First-principles data

[DFT (r2SCAN)] FeB-type lanthanum monosilicide in No. 62: highest magnetic moment on any atom = 0.08 μ_B, Js = 0.00 T, spin polarization ratio at the Fermi energy (absolute value) = 0.00 %, energy of the lowest non-ferromagnetic order relative to the ferromagnetic state = -7 meV per magnetic atom